Computed values

When DyBiV2O8 (space group I-4m2, #119) is calculated with GGA-PBEsol, the unit cell volume is 328.8 Å³ and the number of formula units Z is 2.
We ran r2SCAN+rVV10 on Li5AsTe (space group R-3m, #166) and found that its unit cell volume (hexagonal axes) is 785.8 Å³ and its number of atoms in the cell is 42.
We ran GGA-PBEsol on Cu3Ir4Sn2 (space group P-3m1, #164) and found that its unit cell volume is 130.5 Å³ and its number of atoms in the cell is 9.
When K2Sb2TeSe3 (space group P1, #1) is calculated with r²SCAN, the unit cell volume (8 atoms) is 284.6 Å³.
We ran r²SCAN on CuMgGe2O6 (space group C2/c) and found that its unit cell volume is 440.8 Å³ and its number of formula units Z is 4.
When Li2WO4 (space group R-3, #148) is calculated with vdW-DF3-opt2, the unit cell volume (hexagonal axes) is 1712 Å³ and the number of atoms in the cell is 126.
When MoPt2Ni (space group P4/mmm, #123) is calculated with r²SCAN, the unit cell volume is 56.20 Å³ and the number of atoms in the cell is 4.
When wurtzite InN (space group P63mc) is calculated with r2SCAN+D3(BJ), the unit cell volume (Z = 2) is 61.99 Å³.
We ran r²SCAN on FePtP6 (space group C2/m) and found that its unit cell volume is 493.8 Å³ and its number of atoms in the cell is 32.
When SrCaMo2O8 (space group I-4, #82) is calculated with GGA-PBEsol, the unit cell volume is 325.4 Å³, the number of formula units Z is 2 and the volume per atom is 13.56 Å³.
When Nd4InSbS9 (space group P43212, #96) is calculated with PBE0, the unit cell volume is 2906 Å³, the number of formula units Z is 8 and the volume per atom is 24.22 Å³.
We ran r2SCAN+rVV10 on W2MoS (space group P4/nmm) and found that its unit cell volume is 129.6 Å³ and its number of atoms in the cell is 8.